- Cu₂H₂Pd (space group P-3m1): r²SCAN volume of the unit cell (Z = 1) 45.75 Å³, volume per atom 9.150 Å³
- IrS₄Tl₄ (space group C2/m): GGA-PBEsol unit cell volume (Z = 2) 400.3 Å³
- LuNbO₄ (space group P-4m2): GGA-PBEsol unit-cell volume 65.08 Å³, number of atoms in the cell 6
- K3LiO2 (space group Pn-3m): PET-OMat-S (machine-learned potential) unit cell volume 240.4 Å³, number of formula units Z 2